r2SCAN with HSE06 band edges gives substitutional tin on the indium site in beta-In2S3 (site 8c at 0 0 0, in the growth that favours it most) (remark: further charges may be stable) a formation energy with Fermi level at valence band top (charge +1) of -1.28 eV and a formation energy with Fermi level at valence band top (charge -1) of 2.76 eV. evGW0@r2SCAN gives trigonal Rb2La2SSe3 in P3m1 a computed smallest direct gap of 4.129 eV. r2SCAN + SOC predicts that free holes in cubic Ca6HfS8 in Fm-3m has a Seebeck coefficient at 300 K (doping 1e+18 per cm³) of 569 μV/K, a Seebeck coefficient at 300 K (doping 1e+19 per cm³) of 372 μV/K, a Seebeck coefficient at 300 K (doping 1e+20 per cm³) of 188 μV/K and a Seebeck coefficient at 300 K (doping 1e+21 per cm³) of 75 μV/K. r²SCAN predicts that AgAuSe2 in P21/c has a states at the Fermi level of 0.23 per eV per atom.